DFT results

Q: What does DFT (LDA) give for Cl_Te (3-fold site) in In₃Te₄ in R3̄m (substitution level 1/16) (remark: doubtful)?
A: The N(E) within ~0.4 eV of EF is 0.274 states/eV per atom.

Q: What does LDA+SOC give for LaPt₄ in I4/mmm?
A: The N(E) within ~0.4 eV of EF is 0.996 states/eV per atom.

Q: What does r2SCAN+D3(BJ)-ATM give for Ru_Ge× in Zr₄Ru₇Ge₆ in Im3̄m (34 atoms/cell)?
A: The N(E) within ~0.4 eV of EF is 0.516 states/eV per atom.

Task: estimate the N12 result for Ge_Fe× in YFeGe₂ in R3̄m (32 atoms/cell) (remark: not the ground state).
Answer: N(E) within ~0.4 eV of EF 0.755 states/eV per atom, spin polarization near EF -20.96 %, cell spin magnetic moment 5.537 μ_B and largest atomic spin magnetic moment 1.325 μ_B

Q: What does TASK give for Y₂Si₃Ge₃ in C2/m (periodic 2/2 multilayer)?
A: The N(E) within ~0.4 eV of EF is 0.283 states/eV per atom.

Q: What does DFT (LDA) give for Ca substituting for Ba (site 2 of 2) in 9R-BaRuO3 in R-3m (1 in 6)?
A: The N(E) within ~0.4 eV of EF is 0.592 states/eV per atom.

Q: What does DFT (PBEsol) give for Mo_Hf (next to 3 C and 3 N) in Hf₂ZrC₂N in P3m1 (substitution level 1/8)?
A: The N(E) within ~0.4 eV of EF is 0.258 states/eV per atom.

Task: estimate the DFT (LDA) result for Pd substituting for Mn in Mn2AlB2 MAB phase in Cmmm (1 in 10).
Answer: N(E) within ~0.4 eV of EF 0.631 states/eV per atom, spin polarization near EF 5.05 %, cell spin magnetic moment 1.969 μ_B and largest atomic spin magnetic moment 0.547 μ_B